Computed values

* vacancy-ordered double perovskite cesium hexachloroplatinate: PBE cell volume 1201 Å³, number of atoms in the cell 36, volume per atom 33.36 Å³